Calculated properties

Crystal & Symmetry & Case & Functional & Remark & Result \\
\hline
SrAg2In5 & Immm & (103) surface & r2SCAN & - & electron work function 3.91 eV \\
C₁₁H₉CuIN₃O & P-1, triclinic & p-type carriers & r2SCAN with spin–orbit coupling & The undoped crystal's own electrons and holes change the coefficient by 10 μV/K or more up to 10¹⁹ per cm³ at 900 K, and the second set's often at heavier doping and lower temperature too. Those values, of which some even have their sign reversed, hang on the gap, and on giving electrons and holes the same relaxation time. r2SCAN usually makes a gap too narrow. HSE06 gives these bands a gap of 2.62 eV; The holes are so heavy that they may hop rather than move in bands, which the calculation assumes & Seebeck coefficient S at T = 600 K and doping concentration 1e+19 cm⁻³ 515 μV/K; Seebeck coefficient S at T = 600 K and doping concentration 1e+20 cm⁻³ 315 μV/K \\